First-principles data

When L1₁-ordered CuPt is calculated with DFT-r2SCAN, the atomic volume is 13.6 Å³/atom.
We ran r2SCAN+rVV10 on Fm-3m Au(110) on C2/m AlWO4(20-1) and found that its minimum interfacial distance is 2.18 Å and its interface dipole potential is -0.513 eV.
We ran DFT-r2SCAN on NiCo$_{2}$Mn$_{2}$GeSb in Pmn2$_{1}$ and found that its rigidity modulus is 77 GPa and its Young's modulus (Y) is 197 GPa.
When the (100) surface of WMo2O6 in P42/mnm is calculated with DFT-r2SCAN, the specific surface energy is 1.35 J m-2.
We ran DFT-r2SCAN on ScPdAg in Cmcm (on the lattice of ScPdZn) and found that its room-temperature resistivity is 17.8 μΩ cm.
We ran DFT-r2SCAN on Hf$_{2}$InBa$_{3}$O$_{9}$ in P$\bar{3}$m1 and found that its rigidity modulus is 78.8 GPa, its Young's modulus (Y) is 200 GPa, its ν is 0.27, its volumetric mass density is 7.66 g/cm³, its incompressibility K is 145 GPa and its elastic anisotropy index Aᵁ is 0.09.
We ran r2SCAN+rVV10 on Ba2As2Se5 in Ima2 and found that its normalized first moment of the occupied Se 4p projected density of states about the VBM is -1.96 eV.
We ran DFT-r2SCAN on In$_{2}$ScLa in P4/mmm and found that its perceptual lightness L* is 82, its a* is -2, its colour coordinate b* is 4 and its C* (CIELAB color) is 5.